Computed values

[r2SCAN meta-GGA] alpha-quartz silicon dioxide in P3_221, defect pair of a Zr-for-Si substitution and a F-for-O substitution (Zr_Si–F_O): (+1/-1) CTL above the VBM = 4.39 eV
[HSE06 hybrid DFT] monoclinic GaVO4 (gallium vanadate) in C2/m, vanadium self-interstitial: (+3/+1) CTL above the VBM = 2.18 eV, (+3/+1) CTL below the CBM = 1.53 eV
[DFT (PBEsol)] triclinic CaLa8Sc7O24 (1-10) surface in P-1: surface energy γ = 1.06 J/m2
[DFT-LDA] cubic calcium metasilicate perovskite, +4.5% biaxial strain in the (110) plane: lowest optical phonon frequency at Γ (imaginary shown as negative) = 128.9 1/cm, average high-frequency dielectric constant = 3.877, directionally averaged long-wavelength refractive index = 1.969; vs expt.: unstrained CaSiO3 (wollastonite, P-1): refractive index 1.63 (at 589 nm, single value)